Computed values

tetragonal AlCoNaH5 (space group #129) was studied in GGA-PBE, where its conventional cell volume (16 atoms) equals 132.0 Å³.
GeO2 (space group Pbcn) was studied in r²SCAN, where its volume of the unit cell (24 atoms) equals 220.8 Å³.
Within PET-OMat-S (machine-learned potential), VSiC2 (space group P63mc) is found to have a volume of the conventional unit cell (Z = 2) of 88.61 Å³.
Within MACE-MPA-0 (machine-learned potential), CaHfRu4Ge4 (space group C2/m) is found to have a volume of the conventional unit cell (Z = 2) of 353.0 Å³.
Within r2SCAN+U, orthorhombic Mo3Fe2O12 (space group #44) is found to have a conventional cell volume (Z = 2) of 850.0 Å³.
Li3Mg (space group Fm-3m) was studied in WC, where its unit-cell volume (Z = 4) equals 322.8 Å³.
Within r²SCAN, monoclinic CsAsH2 (space group #8) is found to have a cell volume V (8 atoms) of 217.5 Å³ and a volume per atom of 27.19 Å³.
Within PET-OMat-S (machine-learned potential), hexagonal Na3As (space group #194) is found to have a volume of the unit cell of 204.0 Å³ and a number of formula units Z of 2.
tetragonal Au4LuLa3O4 (space group #107) was studied in SevenNet-l3i5 (machine-learned potential), where its unit-cell volume (24 atoms) equals 477.1 Å³.
Within HSE, HfScTa2Ga2 (space group Imma) is found to have a cell volume V of 458.2 Å³ and a number of formula units Z of 4.
Within GGA-PBEsol, tetragonal Al2Zn2Ba (space group #123) is found to have a conventional cell volume (Z = 1) of 107.5 Å³.
Within HSE, monoclinic Zr2HfN4 (space group #12) is found to have a unit cell volume of 336.6 Å³, a number of atoms in the cell of 28 and a volume per atom of 12.02 Å³.
Within r²SCAN, hexagonal Be4TaZr (space group #191) is found to have a volume of the conventional unit cell (6 atoms) of 74.94 Å³.
Pb2GeO4 (space group P42/mbc) was studied in r²SCAN, where its unit cell volume (Z = 4) equals 435.7 Å³ and its volume per atom equals 15.56 Å³.
delta2-MoN was studied in DFT-LDA, where its cell volume V (4 atoms) equals 38.82 Å³.
cubic MgO (space group #225) was studied in DFT-LDA, where its volume of the conventional unit cell equals 72.05 Å³ and its number of formula units Z equals 4.
Within AM05, rhombohedral Sn2Os3Nb2 (space group #160) is found to have a unit-cell volume (hexagonal axes, 21 atoms) of 368.5 Å³.
protoenstatite (MgSiO3) was studied in GGA-PBE, where its volume of the unit cell equals 445.1 Å³ and its number of atoms in the cell equals 40.
Within DFT-LDA, rhombohedral Ni2IrSi4 (space group #166) is found to have a unit cell volume (hexagonal axes) of 276.9 Å³ and a number of atoms in the cell of 21.
Within PBE+U, trigonal CrNa2O2F (space group #164) is found to have a volume of the conventional unit cell (Z = 2) of 134.9 Å³ and a volume per atom of 11.24 Å³.
monoclinic AgCs5Se2S (space group #8) was studied in GGA-PBE, where its cell volume V (18 atoms) equals 827.8 Å³.
Within r2SCAN+D4, trigonal Ag3PO4 (space group #164) is found to have a unit cell volume (16 atoms) of 217.4 Å³ and a volume per atom of 13.59 Å³.
Within AM05, rhombohedral SnSi3 (space group #160) is found to have a volume of the unit cell (hexagonal axes) of 284.2 Å³ and a number of formula units Z of 3.
tetragonal SnPb2CaTe4 (space group #123) was studied in HSE, where its unit cell volume equals 268.7 Å³, its number of atoms in the cell equals 8 and its volume per atom equals 33.59 Å³.
Within r²SCAN, cubic Zn2IrLi (space group #225) is found to have a unit cell volume (Z = 4) of 213.6 Å³.
Within r²SCAN, trigonal ordered Cs0.5Li2.5Bi (space group #156) is found to have a volume of the unit cell of 231.1 Å³, a number of atoms in the cell of 8 and a volume per atom of 28.89 Å³.
Within HSE, zeta-Ta4C3 (space group #166) is found to have a volume of the conventional unit cell (hexagonal axes) of 256.0 Å³ and a number of atoms in the cell of 21.
Ga2Al2As2PSb (space group P2) was studied in HISS, where its unit cell volume equals 186.9 Å³ and its number of formula units Z equals 1.
Within r²SCAN, tetragonal FeCe2BaS5 (space group #140) is found to have a conventional cell volume of 851.8 Å³ and a number of atoms in the cell of 36.
orthorhombic V3LaO9 (space group #20) was studied in r²SCAN, where its cell volume V (52 atoms) equals 840.3 Å³.
triclinic Cu3Te6BrCl2 (space group #1) was studied in PET-OMat-S (machine-learned potential), where its volume of the conventional unit cell (Z = 1) equals 329.9 Å³ and its volume per atom equals 27.49 Å³.
Ta4AuC2P (space group P-6m2) was studied in GGA-PBEsol, where its conventional cell volume equals 111.6 Å³ and its number of atoms in the cell equals 8.